Compound, Space group, System, Method, Result
NaTi4O8, #2, -, r2SCAN+U, hole mass mh at 6° off the b-axis 3.7 m0; effective mass of holes at 5° to the c-axis 7.4 m0
Pu2Cl8F, #2, -, r2SCAN+rVV10, Vzz at the F nucleus 8.93 ×10²¹ V/m²; asymmetry parameter η of the F EFG tensor 0.34
β-gallium sesquioxide, -, "diffusion of the N_O-v_O complex, +1 charge state", r²SCAN, [0 1 0] migration barrier 2.34 eV; energy of the highest-lying transition state in which the impurity atom moves 2.34 eV; (1 0 0) in-plane migration barrier (upper bound) 2.91 eV; three-dimensional diffusion barrier (upper limit) 2.96 eV
Hf2Pt2Co2ZnGa, P-4m2, +2.25% uniaxial strain along [110], GGA-PBEsol, ⟨ε⊥⟩ -1.345 %